First-principles data

| formula | space group | system | functional | remark | a-axis κ_ph within one 100 nm crystallite [W/mK] | lattice thermal conductivity along the b axis within a single 100 nm grain [W/mK] | phonon thermal conductivity in the c direction inside one 100 nm grain [W/mK] |
|---|---|---|---|---|---|---|---|
| ZnNi9O10 | P-1 | at 600 K | r2SCAN+U | - | 6.9 | 6.8 | 6.6 |
| monoclinic MgCo₂V₂O₈ (magnesium cobalt vanadium oxide) | No. 12 | at a temperature of 300 K | r2SCAN+U | - | 4.8 | 4.6 | 5.2 |
| tetragonal La2 O5 S2 Zr2 | No. 139 | at a temperature of 300 K | r2SCAN | - | 6.0 | 6.0 | 1.9 |
| rhombohedral Ag1 C2 Fe1 O6 | No. 148 | at a temperature of 300 K | r2SCAN+U | - | 3.4 | 3.4 | 1.3 |
| monoclinic CaTiF₅ (calcium titanium fluoride) | No. 15 | at a temperature of 300 K | r2SCAN+U | - | 2.6 | 1.6 | 2.1 |
| orthorhombic Ba4 F4 Ga2 Mn1 S6 | No. 64 | at a temperature of 300 K | r2SCAN | - | 0.93 | 1.6 | 1.3 |
| CuInAl4S8 | R3m | at 300 K | r2SCAN | - | 2.5 | 2.5 | 2.9 |
| rhombohedral B2 Co1 O6 Si1 | No. 148 | at a temperature of 600 K | r2SCAN+U | - | 8.8 | 8.8 | 5.3 |
| Sr2FeAlO6 | P4/mmm | at 300 K | r2SCAN+U | metallic, and in good metals electrons carry most of the heat; the lattice part leaves out scattering by electrons, so may be too high | 6.1 | 6.1 | 4.5 |
| rhombohedral RhRuF₆ (rhodium ruthenium fluoride) | No. 148 | at a temperature of 600 K | r2SCAN | - | 6.1 | 6.1 | 9.1 |
| KPrO2 | R-3m | at 300 K | r2SCAN | - | 5.5 | 5.5 | 1.9 |
| orthorhombic Co1 Cu1 Ge1 S4 | No. 74 | at a temperature of 600 K | r2SCAN | - | 3.5 | 3.2 | 3.3 |